First-principles data

| crystal | space group | functional | centroid of the Ag-projected phonon DOS [1/cm] | centroid of the Cd-projected phonon DOS [1/cm] | centroid of the P-projected phonon DOS [1/cm] | centroid of the S-projected phonon DOS [1/cm] |
|---|---|---|---|---|---|---|
| Ag2CdP2S6 | C2/c | r2SCAN+rVV10 | 76 | 89 | 397 | 254 |